{"formula": "monoclinic As2S3", "sg": "P21/m", "xc": "DFT (PBEsol)", "mean distance between the arsenic site and the 6 closest atoms [Å]": 2.588}